| Formula | Symmetry | Theory | Result |
|---|---|---|---|
| tetragonal S | I4/mmm | rVV10 | unit cell volume 91.33 Å³; number of atoms in the cell 4; volume per atom 22.83 Å³ |
| Sc3In2AlN6 | Amm2 | SevenNet-l3i5 (machine-learned potential) | cell volume (24 atoms) 280.0 Å³; volume per atom 11.67 Å³ |
| tetragonal BiCu4O4 | P4/mmm | r2SCAN+rVV10 | unit cell volume 107.5 Å³; number of atoms in the cell 9 |
| GeSi7 | Amm2 | GFN1-xTB (tight binding) | unit cell volume (16 atoms) 356.2 Å³; volume per atom 22.26 Å³ |
| tetragonal Ba5GaI4 | I4/m | r2SCAN+rVV10 | volume of the conventional unit cell 855.0 Å³; number of formula units Z 2 |
| LaRuC2 | Amm2 | r2SCAN | volume of the conventional unit cell 121.8 Å³; number of formula units Z 2 |
| monoclinic Cr2Ti4O11 | C2/m | PBE+U | unit cell volume (Z = 2) 408.7 Å³ |
| tetragonal BaCu4S4 | I4/m | r2SCANh | unit-cell volume 338.9 Å³; number of formula units Z 2 |
| cubic Al3GaP4 | P-43m | PBE | cell volume (8 atoms) 167.0 Å³ |
| rhombohedral ZnSiN2 | R3m | MACE-MPA-0 (machine-learned potential) | unit cell volume (hexagonal axes) 130.3 Å³; number of formula units Z 3 |
| orthorhombic Sc3GeSe2 | Immm | MACE-MPA-0 (machine-learned potential) | unit cell volume 248.4 Å³; number of atoms in the cell 12 |
| orthorhombic YCo4Ga | Cmmm | r2SCAN | cell volume 174.0 Å³; number of formula units Z 2 |